DFT results

| Crystal | Symmetry | Functional | Incompressibility [GPa] | expt. |
|---|---|---|---|---|
| trigonal Bi2Sr2Te5 | P-3m1 | r2SCAN+rVV10 | 32 | - |
| tetragonal Al3LaSi | I4mm | DFT-r2SCAN | 80 | - |
| CuMoO4-III | P-1 | DFT-r2SCAN | 105 | bulk modulus 62 GPa (γ, second-order Birch-Murnaghan fit, B' fixed at 4, high-pressure powder XRD) |
| rhombohedral AsGeHf2 | R-3m | DFT-r2SCAN | 128 | - |
| monoclinic Cr2Cu3IrO6 | C2/m | DFT-r2SCAN | 177 | - |
| hexagonal Pd3Sr2Zn6 | P-62m | DFT-r2SCAN | 62 | - |
| tetragonal CoPt3 | I4/mmm | DFT (LDA) | 286 | - |
| tetragonal Au2NbV | P4/mmm | HSE03 | 191 | - |
| monoclinic AlSbTe2Zn2 | Cc | r2SCAN+rVV10 | 52 | - |
| tetragonal Ge4Ni3PdY2 | P-4m2 | DFT-r2SCAN | 132 | - |
| orthorhombic AsBa2Sb2 | Immm | r2SCAN+rVV10 | 42 | - |
| tetragonal Bi2Cu2O4ScSe2 | I4/mmm | r2SCAN+rVV10 | 82 | - |
| rhombohedral CuSiSr2 | R3m | DFT-r2SCAN | 24 | - |
| Mg2TeSe | R-3m | DFT-r2SCAN | 57 | - |
| monoclinic Ge2IrLaY | C2/m | DFT-r2SCAN | 89 | - |
| LaCo2Pt3 | Cmmm | DFT-r2SCAN | 161 | - |